DFT results

Crystal	Space group	Functional	Result
TiGa<sub>2</sub>Al	I-4m2	SCAN+rVV10	volume of the unit cell (8 atoms) 122.2 Å³; volume per atom 15.28 Å³
CaY<sub>2</sub>Se<sub>4</sub>	I-42d	DFT (r2SCAN)	unit cell volume (28 atoms) 674.2 Å³